1. Mn3CuCl8 (space group No. 12): r2SCAN+U+rVV10 unit cell volume (24 atoms) 532.1 Å³
2. Ga3AlNBi3 (space group No. 25): vdW-DF3-opt1 volume of the conventional unit cell (8 atoms) 201.1 Å³, volume per atom 25.14 Å³
3. Hf2Zn3O7 (space group No. 36): DFT-HSE06 unit cell volume (48 atoms) 546.7 Å³
4. HgCs2Rb2P2 (space group No. 166): DFT-PBEsol unit cell volume (hexagonal axes) 862.4 Å³, number of formula units Z 3, volume per atom 41.07 Å³
5. Pt2Li3 (space group No. 166): rev-vdW-DF2 volume of the unit cell (hexagonal axes, Z = 3) 198.3 Å³, volume per atom 13.22 Å³
6. CoMnS2 (space group R3m): DFT-r2SCAN conventional cell volume (hexagonal axes, 12 atoms) 233.8 Å³, volume per atom 19.48 Å³
7. Zn7Pd4La3 (space group No. 12): DFT-r2SCAN unit cell volume (28 atoms) 535.9 Å³, volume per atom 19.14 Å³
8. RuWSi2 (space group No. 187): DFT-r2SCAN unit cell volume (4 atoms) 57.48 Å³
9. NbW2S2Se4 (space group P3m1): rev-vdW-DF2 unit cell volume (Z = 1) 185.7 Å³
10. LiNaTe (space group No. 187): r2SCAN+rVV10 conventional cell volume (3 atoms) 80.07 Å³
11. IrNi3Zr4 (space group No. 25): DFT-r2SCAN conventional cell volume 136.7 Å³, number of formula units Z 1, volume per atom 17.09 Å³
12. MgAc2O4 (space group No. 139): DFT-r2SCAN unit cell volume (56 atoms) 822.6 Å³